Calculated properties

MACE-MPA-0 (machine-learned potential) gives YAlN2 (space group P-6m2) a cell volume of 57.30 Å³ and a number of atoms in the cell of 4.

r2SCAN meta-GGA gives Ba6 S2 Se6 Zr1 (space group I4/mmm, No. 139) a cell volume (30 atoms) of 1083 Å³ and a volume per atom of 36.11 Å³.